At the DFT-PBE level, Li2HfWO6 in R3 shows a unit cell volume (hexagonal axes, Z = 3) of 328.2 Å³.
At the MACE-MPA-0 (machine-learned potential) level, W3Mo in Cmcm shows a unit cell volume of 254.9 Å³ and a number of formula units Z of 4.
At the DFT (LDA) level, LaI₃ (lanthanum iodide) in R3̄, No. 148 shows a unit cell volume (hexagonal axes) of 1073 Å³ and a number of atoms in the cell of 24.
At the PBE+U level, CoCuLiF₆ in Cmm2, No. 35 shows a unit cell volume (36 atoms) of 400.0 Å³.
At the revTPSS level, PtTa₂ in I4/mmm, No. 139 shows a unit cell volume (Z = 2) of 99.81 Å³.
At the MACE-MPA-0 (machine-learned potential) level, HfZrN2O in Cm shows a unit cell volume of 368.1 Å³ and a number of formula units Z of 6.
According to HSE06+D3(BJ), Re₃TiS₅Te₃ in P3m1, No. 156 has a unit cell volume (Z = 1) of 227.4 Å³.
At the DFT-PBEsol level, Ti₂NbHfSi₄ in Pmmm, No. 47 shows a unit cell volume of 121.6 Å³ and a number of atoms in the cell of 8.
According to DFT-r2SCAN, CuLuCaTe₃ in R3m, No. 160 has a unit cell volume (hexagonal axes) of 522.0 Å³ and a number of formula units Z of 3.
At the r²SCAN+rVV10 level, Ca3TeO6 in P21/c shows a unit cell volume (20 atoms) of 257.0 Å³.
At the DFT-r2SCAN level, Pt₂PdLi₂O₇ in C2/m, No. 12 shows a unit cell volume (48 atoms) of 530.4 Å³.
According to r²SCAN+U, Ca3HgCo16O32 in P1 has a unit cell volume of 598.0 Å³ and a number of atoms in the cell of 52.
At the optB88-vdW level, BaSrTi₂O₆ (BST50) in I4mm, No. 107 shows a unit cell volume of 253.5 Å³ and a number of atoms in the cell of 20.
At the DFT-r2SCAN level, AlVCo₂ in Fm3̄m, No. 225 shows a unit cell volume (16 atoms) of 187.2 Å³.
At the DFT-PBEsol level, InAg₃Ba in I4mm, No. 107 shows a unit cell volume (10 atoms) of 251.8 Å³ and a volume per atom of 25.18 Å³.
According to DFT-PBEsol, NiCrSe₂ in P3̄1m, No. 162 (remark: not the ground state) has a unit cell volume of 189.7 Å³ and a number of atoms in the cell of 12.